DFT results

Task: estimate the DFT-r2SCAN result for CoPd5As (P4/mmm).
Answer: heat of formation -0.22 eV atom⁻¹

Task: estimate the DFT-HSE06 result for rhombohedral Sr₂SeS (R3m).
Answer: computed direct gap Eg^dir 3.73 eV, computed electronic band gap Eg with SOC included 3.16 eV and computed direct band gap with SOC 3.68 eV

Q: What does r²SCAN+rVV10 give for C6H8Cl2F3N3 (Cmcm)?
A: The mean C Bader volume is 7.8 Å3, the mean H Bader volume is 2.7 Å3, the mean N Bader volume is 14.2 Å3, the mean Cl Bader volume is 34.1 Å3 and the mean F Bader volume is 15.4 Å3.

Q: What does r²SCAN+rVV10 give for orthorhombic Cs₂MnTiTe₄ (Fddd)?
A: The saturation magnetic polarisation Js is 0.18 T.

Task: estimate the DFT-PBEsol result for orthorhombic YCu₄Ga (Cmmm).
Answer: volume per atom 14.7 Å^3/atom

Task: estimate the DFT-r2SCAN result for cubic Y₃Pd₂₀P₆ (Fm-3m).
Answer: ωp 2.81 eV, r.m.s. Fermi speed 3.31 ×10⁵ m/s and product of resistivity and mean free path 22.0 ×10⁻¹⁶ Ω m²

Q: What does DFT-HSE06 give for B_Si at the rough SiO₂/Si(001) interface (areal density 1.69 × 10¹⁴ cm⁻²) (remark: a nearly equal site gives another shift; includes band bending; an idealized interface; this method failed its lab check)?
A: The dopant-induced potential step at the SiO₂/Si interface (positive when SiO₂ bands rise relative to Si) is 0.78 eV.

Q: What does r²SCAN+rVV10 give for Cs3AuHCl (P21/m)?
A: The Cl NQCC (absolute value) is 0.315 MHz and the Cl NQR frequency ν_NQR (highest line) is 0.162 MHz.